DFT results

FrNpSe3 in Pm-3m by r2SCAN+rVV10 → sizes of spin moments (with spin-orbit coupling, Np) 2.51 μB, sizes of spin moments (with spin-orbit coupling, Se) 0.21 μB, net spin moment (with spin-orbit coupling) 1.90 μB per formula unit
IrK₂O₁₂Ta₃ in R-3m by r²SCAN → sizes of spin moments (with spin-orbit coupling, Ir) 0.67 μB, net spin moment (with spin-orbit coupling) 1.89 μB per formula unit
K2PuF7 in C2/c by r²SCAN → sizes of spin moments (with spin-orbit coupling, Pu) 2.54 μB, net spin moment (with spin-orbit coupling) 2.84 μB per formula unit
Hf₂MnNb in P4/mmm by r²SCAN → sizes of spin moments (with spin-orbit coupling, Hf) 0.20 μB, sizes of spin moments (with spin-orbit coupling, Mn) 3.68 μB
CrPtTe₄ in P2/m by r2SCAN+rVV10 → sizes of spin moments (with spin-orbit coupling, Cr) 3.06 μB
CdCoF₆Tl₂ in P2/m by r2SCAN+U → sizes of spin moments (with spin-orbit coupling, Co) 2.63 μB
Cl₆LiPuSc in P-31c by r2SCAN+rVV10 → sizes of spin moments (with spin-orbit coupling, Sc) 0.26 μB, sizes of spin moments (with spin-orbit coupling, Pu) 5.08 μB, net spin moment (with spin-orbit coupling) 5.86 μB per formula unit
Br₃CoLa₆Pt₂ in C2/m by r2SCAN+rVV10 → sizes of spin moments (with spin-orbit coupling, Co) 0.30 μB, net spin moment (with spin-orbit coupling) 0.52 μB per formula unit
TiTa6Nb in Amm2 by r²SCAN → sizes of spin moments (with spin-orbit coupling, Ti) 0.74 μB
HfMn₈Ta₃ in P3m1 by r²SCAN → sizes of spin moments (with spin-orbit coupling, Hf) 0.20 μB, sizes of spin moments (with spin-orbit coupling, Ta) 0.22 μB, net spin moment (with spin-orbit coupling) 5.21 μB per formula unit
K4NaPu3O8 in R-3m by r²SCAN → sizes of spin moments (with spin-orbit coupling, Pu) 3.69 μB, net spin moment (with spin-orbit coupling) 12.54 μB per formula unit
AuMnNi₂ in I4/mmm by r²SCAN → sizes of spin moments (with spin-orbit coupling, Mn) 3.80 μB, sizes of spin moments (with spin-orbit coupling, Ni) 0.53 μB, net spin moment (with spin-orbit coupling) 4.83 μB per formula unit